First-principles data

r2SCAN+rVV10 predicts that the 151Eu Mössbauer spectrum of CaEuAu2Bi2 in P3m1 has a Eu Mössbauer shift δ (w.r.t. EuF3) of -10.9 mm/s, a europium nuclear quadrupole coupling e²Qq of 4.21 mm/s, a V_zz(Eu) of 3.35 ×10²¹ V/m² and a europium electric field gradient (EFG) asymmetry parameter of 0.00.
r²SCAN predicts that 151Eu Mössbauer spectroscopy of monoclinic MoEuO4F in P2_1/c has a Eu Mössbauer shift δ (w.r.t. EuF3) of 1.7 mm/s.